Calculated properties

With r²SCAN+rVV10, we obtain for chalcopyrite CuInTe2 an electron density-of-states effective mass of 0.057 m_e, a conduction band effective density of states Nc at 300 K of 3.4e+17 cm⁻³, a ΔE to next CB of 0.79 eV, a hole effective mass mp* of 0.48 m_e, a DOS effective mass m*_DOS (holes) of 1.2 m_e and an effective density of states in the valence band at 300 K of 3.5e+19 cm⁻³. Measurements on it find a hole mass of 0.158 m_e (chalcopyrite, split-off, optical).
Calculations on ScGaO3 (P63/mmc) with DFT-r2SCAN yield a first-neighbor distance r(Ga–O) of 1.90 angstrom and a first-neighbor distance r(Sc–O) of 2.14 angstrom.
With r²SCAN+rVV10, we obtain for CsZr4Si4Te4 (Cmmm) an E_form of -0.99 eV/atom.
With DFT-r2SCAN, we obtain for Pt2Al (Pmma) a bare Drude plasma energy of 1.94 eV, a lowest principal unscreened plasma frequency of 1.68 eV, a lowest-energy plasmon of 18.93 eV, a localized surface plasmon resonance quality factor −ε1/ε2 at 633 nm of 0.08, a solar-weighted absorptance of an optically thick sample of 40 % and a daylight transmission at 10 nm thickness of 15 %.
With GW (G₀W₀@r²SCAN), we obtain for P substituting for Zn (4-fold site) in Zn2TiO4 (P4322) (1 in 8) (remark: doubtful) a calculated largest gap near EF of 1.869 eV. In the lab, undoped Zn2TiO4 (cubic inverse spinel, Fd-3m) shows an optical gap of 3.56 eV (direct Tauc plot, phase assigned within multiphase powder, diffuse reflectance Tauc plot).
Calculations on LaMgPt2Al (I-4m2) with DFT-r2SCAN yield an imaginary part of the interband dielectric function at 3 eV of 11 and an imaginary part of the interband dielectric function at 5 eV of 6.8.
Calculations on KAuO2 (Pmmm) with DFT-HSE06 yield a calculated energy gap of 2.87 eV.
With DFT-r2SCAN, we obtain for epsilon-W2C an ω_max of 740 cm^-1, a phonon band center of 312 cm^-1, a Debye temperature θD from the average phonon frequency of 598 K, a width of the largest phonon bandgap of 349 cm^-1, a zero-point energy (ZPE) of 58.0 meV/atom and a constant-volume specific heat capacity at 298 K of 0.156 kJ/(kg K). As measured, W2C (phase not stated) has a Debye temperature of 330 K.
Calculations on ZnMnO2 (Pna21) with DFT-HSE06 yield a calculated energy gap of 2.21 eV.
Calculations on n-type carriers in In2SiTe6 (C2/c) with HSE06+SOC yield a thermoelectric power at 900 K and a carrier density of 1e+18 cm⁻³ of -648 μV K⁻¹, a thermoelectric power at 900 K and a carrier density of 1e+19 cm⁻³ of -470 μV K⁻¹, a thermoelectric power at 900 K and a carrier density of 1e+20 cm⁻³ of -273 μV K⁻¹ and a thermoelectric power at 900 K and a carrier density of 1e+21 cm⁻³ of -90 μV K⁻¹.
Calculations on SrAl3B (Cmmm) with DFT-r2SCAN yield a ρ of 3.04 g/cm³, a formation energy ΔEcp relative to the most competing phases of 34 meV/atom, a cohesive energy of 4.04 eV/atom and a total density of states (TDOS) at EF of 0.25 per eV per atom.
With DFT-r2SCAN, we obtain for Ba2AgAu (Pmc21) a ħω_p of 2.57 eV, an rms band velocity at the Fermi level of 3.75 ×10⁵ m/s, an electrical resistivity times electron MFP of 29.8 ×10⁻¹⁶ Ω m², a smallest intraband plasma frequency of 2.40 eV, a maximum Drude plasma frequency of 2.79 eV and a ρ0λ along the best axis of 25.9 ×10⁻¹⁶ Ω m².
Calculations on CsRb2Cu3As2 (R-3m) with r²SCAN+rVV10 yield an E_form of -0.37 eV/atom.
With DFT-r2SCAN, we obtain for Nb14WAu (Cmmm) an imaginary part of the interband dielectric function at 3 eV of 19 and an imaginary part of the interband dielectric function at 5 eV of 17.
Calculations on MgHg2Te3 (P-3m1) with DFT-PBEsol yield a softest optical mode frequency at q = 0 (negative if unstable) of -34.04 cm^-1.
Calculations on YTiO3F (C2/m) with DFT-r2SCAN yield a mean net atomic charge of Y from Bader analysis of 2.31 e, a mean net atomic charge of Ti from Bader analysis of 2.34 e, a mean net atomic charge of O from Bader analysis of -1.27 e and a mean net atomic charge of F from Bader analysis of -0.84 e.
Calculations on ZnMo2O4 (P1) with r²SCAN+U shifted to the HSE06 gap yield a calculated absorption edge offset above Eg of 0.63 eV, a direct absorption edge (α = 10 μm⁻¹) of 3.69 eV, an α at 589 nm (direct transitions only) of 0.00 per μm and an ideal solar cell efficiency η (thickness L = 0.5 μm, direct absorption) of 3.7 %.
Calculations on a V_Cl center in DyMoO4Cl (C2/m) with DD-RSH-CAM (remark: further charges may be stable; 4f levels left out) yield a (1+/0) CTL above the VBM of 3.71 eV and a (1+/0) CTL below the CBM of 1.52 eV.
Calculations on Li(O2)4 (R-3m) with DFT-r2SCAN yield an EFG tensor eigenvalue Vzz for Li of -0.11 ×10²¹ V/m², an asymmetry parameter η of the Li EFG tensor of 0.00 and a Li quadrupolar coupling constant CQ (absolute value) of 0.107 MHz.
With DFT-r2SCAN, we obtain for the (100) face of A15 Zr3Sn (terminated by Zr2Sn over Zr) a workfunction of 3.69 eV.
Calculations on a V_Te^{0} center (site 2 of 3) in Mg2Zn3S2Te3 (Cm) (30-atom cell) with DFT-HSE06 yield a calculated largest gap near EF of 1.357 eV and a calculated HOMO-LUMO gap of 1.357 eV.
Calculations on the (21-31) face of MnFe3Si4 (R3) with DFT-r2SCAN yield a surface formation energy of 2.14 J m-2.
Calculations on Rb2OsO2F4 (C2/m) with DFT-r2SCAN yield a formation energy relative to the convex hull of 0.0 meV/atom, a cohesive energy of 4.33 eV/atom, a ρ of 5.28 g/cm³ and a ΔEf with SOC of -2.250 eV/atom.
Calculations on HgZn2CdSSe3 (Cm) with DFT-PBEsol yield a softest optical mode frequency at q = 0 (negative if unstable) of 26.30 cm^-1.